Computed values

When AlAu₃ [P4/mmm] is calculated with DFT-HSE06, the unit-cell volume is 67.48 Å³ and the number of formula units Z is 1. When CdN₆ [C2] is calculated with DFT-HSE06, the unit-cell volume (Z = 4) is 438.9 Å³.